Reported measurements

compound	cell volume (lab-measured) [Å³]
Cr2Al (tetragonal, I4/mmm, Z = 2)	77.94
GdCu4Al8 (CeMn4Al8 type, I4/mmm, Z = 2)	393.8